Simulation summary

monoclinic InGa2Te4 (Pm, #6) was studied in r2SCAN+D3(BJ), where its unit cell volume equals 417.2 Å³ and its number of formula units Z equals 2.
orthorhombic PbSbO2I (Cmcm, #63) was studied in GGA-PBEsol, where its unit cell volume (20 atoms) equals 426.2 Å³.
ZnTe (F-43m) was studied in DFT-LDA, where its unit cell volume equals 218.7 Å³, its number of formula units Z equals 4 and its volume per atom equals 27.34 Å³.
Within r²SCAN, cubic HfPdCuGa (F-43m, #216) is found to have a unit cell volume of 246.7 Å³ and a number of atoms in the cell of 16.
hexagonal SrCuSi (P63/mmc, #194) was studied in r²SCAN, where its unit cell volume (Z = 2) equals 135.4 Å³ and its volume per atom equals 22.57 Å³.
tetragonal Lu2ScSi2 (P4/mbm, #127) was studied in r²SCAN, where its unit cell volume equals 208.5 Å³ and its number of atoms in the cell equals 10.
Within PET-OMat-S (machine-learned potential), rhombohedral Pd3Cu3Sn2 (R3m, #160) is found to have a unit cell volume (hexagonal axes, 24 atoms) of 373.2 Å³.
orthorhombic Ca6MgAg2 (Immm, #71) was studied in r²SCAN, where its unit cell volume (Z = 4) equals 1185 Å³.
Within HSE, PdTi11O24 (C222) is found to have a unit cell volume (Z = 2) of 815.8 Å³ and a volume per atom of 11.33 Å³.
Within r²SCAN, BaSrZrTaO6 (P4/nmm) is found to have a unit cell volume of 279.5 Å³ and a number of atoms in the cell of 20.
cubic SrMg2In (F-43m, #216) was studied in r²SCAN, where its unit cell volume (Z = 4) equals 434.6 Å³ and its volume per atom equals 27.16 Å³.
CsCl-type TiAu was studied in GGA-PBE, where its unit cell volume equals 35.07 Å³ and its number of formula units Z equals 1.